{"compound": "As₂Se₃ (arsenic(III) selenide)", "space_group": "#11", "method": "r2SCAN+rVV10", "C44 [GPa]": 12.4, "C55 [GPa]": 15.7, "C66 [GPa]": 28.0, "C15 [GPa]": 8.5, "C25 [GPa]": -7.6, "C35 [GPa]": 0.7}